DFT results

When ZrZn on 4H-SiC(0001) is calculated with r²SCAN, the interface energy per unit area is 1.60 J m⁻².
When ScNi5 deposited on 4H-SiC(000-1) is calculated with r²SCAN, the interface energy per unit area is 0.68 J m⁻².
We ran r²SCAN on HfNi2Ga deposited on GaN(000-1) and found that its interface energy per unit area is 0.62 J m⁻².
We ran r²SCAN on TiB2 deposited on 6H-SiC(0001) and found that its interface energy per unit area is 1.46 J m⁻².
When Cr on ZnS(001) is calculated with r²SCAN, the interface energy per unit area is 1.63 J m⁻².
When Pd deposited on Si(110) is calculated with r²SCAN, the interface energy per unit area is -4.03 J m⁻².
We ran r²SCAN on YPt2 on SiGe(110) and found that its interface energy per unit area is 0.14 J m⁻².
We ran r²SCAN on TiZn2 deposited on ZnO(000-1) and found that its interface energy per unit area is -0.76 J m⁻².
When Be deposited on AlGaN2(0001) is calculated with r²SCAN, the interface energy per unit area is -0.32 J m⁻².
We ran r²SCAN on VSb2 on GaN(0001) and found that its interface energy per unit area is 1.40 J m⁻².
When AuCu deposited on β-Ga2O3(100) is calculated with r²SCAN, the interface energy per unit area is 1.36 J m⁻².
We ran r²SCAN on Y5Sn3 deposited on 4H-SiC(000-1) and found that its interface energy per unit area is 1.81 J m⁻².
When Hf on AlAs(001) is calculated with r²SCAN, the interface energy per unit area is -0.05 J m⁻².
When Y3Ge5 deposited on InGaAs2(110) is calculated with r²SCAN, the interface energy per unit area is -0.19 J m⁻².
When PtSi deposited on SiGe(110) is calculated with r²SCAN, the interface energy per unit area is 0.86 J m⁻².
We ran r²SCAN on Ta2B deposited on β-Ga2O3(010) and found that its interface energy per unit area is 1.39 J m⁻².
We ran r²SCAN on CaPb3 deposited on ZnO(10-10) and found that its interface energy per unit area is -1.64 J m⁻².
We ran r²SCAN on TiSb deposited on AlN(0001) and found that its interface energy per unit area is 1.77 J m⁻².
We ran r²SCAN on WSi2 on 3C-SiC(001) and found that its interface energy per unit area is 2.33 J m⁻².
We ran r²SCAN on Ta2C on H-terminated diamond(110) and found that its interface energy per unit area is 1.73 J m⁻².
We ran r²SCAN on ZrPd3 deposited on c-BN(001) and found that its interface energy per unit area is 4.13 J m⁻².
We ran r²SCAN on PtSi deposited on Si(100), with In segregation and found that its interface energy per unit area is 0.85 J m⁻².
We ran r²SCAN on Pt5Ga3 deposited on c-BN(001) and found that its interface energy per unit area is 3.78 J m⁻².
When Zr2Si deposited on Si(110), with S segregation is calculated with r²SCAN, the interface energy per unit area is 0.30 J m⁻².
When ScZn deposited on SiGe(110) is calculated with r²SCAN, the interface energy per unit area is -0.85 J m⁻².
When VSi2 on ZnS(110) is calculated with r²SCAN, the interface energy per unit area is 1.71 J m⁻².
When NbIr on AlGaN2(000-1) is calculated with r²SCAN, the interface energy per unit area is 0.48 J m⁻².
When MgAg deposited on AlN(000-1) is calculated with r²SCAN, the interface energy per unit area is 1.85 J m⁻².
We ran r²SCAN on V3Si deposited on Si(100), with Ca segregation and found that its interface energy per unit area is 0.87 J m⁻².
We ran r²SCAN on AuGa2 deposited on ZnO(0001) and found that its interface energy per unit area is 0.28 J m⁻².
When YSb deposited on Ga2AsSb(110) is calculated with r²SCAN, the interface energy per unit area is 0.375 J m⁻².
We ran r²SCAN on TiCu2Al deposited on In2AsP(110) and found that its interface energy per unit area is 0.73 J m⁻².